First-principles data

[vdW-DF-cx] α-ThSi2-type lanthanum disilicide: unit cell volume (12 atoms) = 255.0 Å³
[r2SCAN+rVV10] Tl3BS3 in P21/m: unit cell volume (Z = 2) = 345.5 Å³
[HSE06+D3] In2SrAs2 in P63/mmc: unit cell volume = 270.4 Å³, number of atoms in the cell = 10
[PBEsol] AlHf3 in Pm-3n: unit cell volume = 159.5 Å³, number of formula units Z = 2, volume per atom = 19.94 Å³
[PET-OMat-S (machine-learned potential)] C4GeSi7 in P3m1: unit cell volume (12 atoms) = 171.5 Å³
[r2SCAN] RuSnBa3O7 in Cmcm: unit cell volume (48 atoms) = 721.9 Å³
[MACE-MPA-0 (machine-learned potential)] B2Al2AsPSb2 in R3m: unit cell volume (hexagonal axes) = 491.0 Å³, number of atoms in the cell = 24, volume per atom = 20.46 Å³
[r2SCAN] Co3NiB4 in Cm: unit cell volume = 123.1 Å³, number of atoms in the cell = 16, volume per atom = 7.694 Å³
[PBEsol] BeMg3S4 in P-43m: unit cell volume (Z = 1) = 161.5 Å³
[vdW-DF-cx] Cu2Zr3Hf in P2/m: unit cell volume = 223.0 Å³, number of atoms in the cell = 12
[LAK] rock-salt potassium chloride: unit cell volume (8 atoms) = 241.9 Å³
[PBEsol] Sr2Hg2InGa5 in C2: unit cell volume = 454.9 Å³, number of formula units Z = 2
[r2SCAN] Ir4Mn in I4/m: unit cell volume (10 atoms) = 140.2 Å³
[revPBE+D3(BJ)] SnCdRb2IBr5 in Pmmm: unit cell volume = 376.9 Å³, number of formula units Z = 1
[r2SCAN] HgPbTeO6 in P-31c: unit cell volume (18 atoms) = 249.1 Å³, volume per atom = 13.84 Å³
[r2SCAN+rVV10] skutterudite cobalt triantimonide: unit cell volume = 733.8 Å³, number of formula units Z = 8
[rVV10] rock-salt lanthanum monoselenide in Fm-3m: unit cell volume = 233.7 Å³, number of atoms in the cell = 8, volume per atom = 29.21 Å³
[r2SCAN] Ti4CN in P21/c: unit cell volume (Z = 2) = 152.3 Å³, volume per atom = 12.69 Å³
[PBE] Sn2GeSeTe2 in P21/m: unit cell volume = 353.8 Å³, number of atoms in the cell = 12
[r2SCAN] Zr2Ti3O5 in C2/m: unit cell volume = 239.5 Å³, number of formula units Z = 2
[SevenNet-0 (machine-learned potential)] Ni5Ge in Cmmm: unit cell volume = 134.2 Å³, number of formula units Z = 2
[PBEsol] SnGdC in P4/nmm: unit cell volume = 124.3 Å³, number of atoms in the cell = 6, volume per atom = 20.71 Å³
[HISS+SOC] ZnCu2GeS3Te in Cm: unit cell volume (Z = 2) = 328.7 Å³, volume per atom = 20.54 Å³
[PBEsol] PbInLi2 in P4/mmm: unit cell volume (4 atoms) = 80.88 Å³, volume per atom = 20.22 Å³